DFT results

According to r2SCAN meta-GGA, FeGaAl (No. 107) has a shortest Fe–Al distance of 2.53 Å and a shortest Fe–Ga distance of 2.53 Å.